[vdW-DF-cx] CaHf₂Ir₂ (space group I4/mmm): theoretical bandgap = 0.00 eV
[r2SCAN+U] SrGdCrO4 (space group I4mm): E_form = -3.13 eV/atom
[r2SCAN+U] BaSrCoWO₆ (space group R3m) (remark: has imaginary modes): most negative vibrational frequency of the lattice = -59 cm^-1, max. phonon frequency = 838 cm^-1
[r2SCAN] BaMnGa₂Ge (space group P4/mmm): principal component of the electric field gradient at the germanium site = -16.3 ×10²¹ V/m², asymmetry parameter of the electric field gradient at Ge = 0.00, magnitude of e²qQ/h at the Ge site = 77.2 MHz, highest ν_NQR(Ge) = 12.9 MHz
[SevenNet-0 (machine-learned potential)] Mg₃HgS₃Te (space group Pmm2): wavenumber of the lowest-lying optical phonon at the Brillouin zone centre (negative if imaginary) = 26.77 cm^-1
[r2SCAN+rVV10] TlPb₂BrCl₄ (space group C2/m): first-neighbor distance r(Pb–Cl) = 2.89 Å, first-neighbor distance r(Tl–Cl) = 3.11 Å, first-neighbor distance r(Pb–Br) = 3.29 Å
[PET-MAD-S 1.6 (machine-learned potential)] Cu3Si2 (space group R-3m), neutral Cu vacancy (next to 6 Cu and 6 Si), 35-atom cell, Si-rich: formation energy E_f = 0.56 eV
[r2SCAN] SrGa₂As₂ (space group P2/m) (remark: without LO-TO splitting): top zone-centre optical mode = 283 cm^-1